[r²SCAN] Pb2ScRuO6 (C2/m), (10-1) surface: γ_surf = 0.99 J m-2
[r²SCAN] rhombohedral Ag8Ga7SbO16 (R-3m, no. 166), (01-15) slab: γ_surf = 0.56 J m-2
[r²SCAN] CsTlHg2Se4 (I222), (001) surface: γ_surf = 0.14 J m-2
[PBEsol] tetragonal Pt4Ni3Sn (I4/mmm, no. 139), (1 0 0) slab, slab thickness = 7.8 Å: γ_surf = 2.08 J m-2
[r²SCAN] tetragonal CuAu2TaTe4 (P-42m, no. 111), (0 0 1) slab: γ_surf = 0.36 J m-2
[MACE-MPA-0 (machine-learned potential)] monoclinic Zr2CoS4 (Cm, no. 8), (0 1 0) slab, slab thickness = 3.6 Å: γ_surf = 0.67 J m-2
[r²SCAN] zircon-type ytterbium orthovanadate, (1 0 1) slab, terminated by Yb over 2 O: γ_surf = 1.02 J m-2
[r²SCAN] CoPd2Be15 (P3m1), (0001) surface, no spin: γ_surf = 2.28 J m-2
[r²SCAN] PdTl (P63/mmc), (21-30) surface: γ_surf = 0.70 J m-2
[r²SCAN] hexagonal Ba3Pt4Au11 (P-62m, no. 189), (30-31) slab: γ_surf = 0.94 J m-2
[r²SCAN] monoclinic Y2Sc3Rh2 (C2/m, no. 12), (1 0 0) slab, terminated by a half layer of Sc over Sc and YRh: γ_surf = 1.08 J m-2
[HSE06] NaLi2CrO4 (I-42m), (100) surface, 12.5 Å film (remark: doubtful: it includes the strain energy of another functional's geometry): γ_surf = 0.67 J m-2
[r²SCAN] orthorhombic RuNbO4 (Cmmm, no. 65), (1 3 0) slab: γ_surf = 1.14 J m-2
[r²SCAN] Sr-åkermanite (Sr2MgSi2O7) (P-421m), (001) surface: γ_surf = 1.17 J m-2
[r²SCAN] rhombohedral Ca2Zn15Ga2 (R-3m, no. 166), (0001) slab: γ_surf = 1.05 J m-2
[r²SCAN] SrMgO2 (Pnma), (001) surface: γ_surf = 1.20 J m-2